Within r2SCAN+rVV10, α-oxalic acid (C2H2O4) is found to have an electron effective mass along the c axis of 1.2 m_0, an electron effective mass along the a axis of 2.8 m_0 and a b-axis electron effective mass of 3.1 m_0.
Within derived from HSE06 under pressure (with r2SCAN's cells and pressures), LaB3C3 clathrate is found to have a magnitude of the HSE06 bandgap deformation potential aV of 1.24 eV.
In0.75Zn0.25O1.375 glass was studied in r2SCAN+rVV10 (remark: a learned potential made the glass), where its average BEC of In equals 3.22 e, its average BEC of O equals -2.15 e and its average BEC of Zn equals 2.12 e.
Within r2SCAN meta-GGA, tetragonal LaY2Ni (space group P4/mmm, tetragonal) is found to have an imaginary part of the interband dielectric function at 0.5 eV of 45, an imaginary part of the interband dielectric function at 0.75 eV of 30, an imaginary part of the interband dielectric function at 1 eV of 30, an imaginary part of the interband dielectric function at 1.25 eV of 30, an imaginary part of the interband dielectric function at 1.5 eV of 28 and an imaginary part of the interband dielectric function at 2 eV of 16.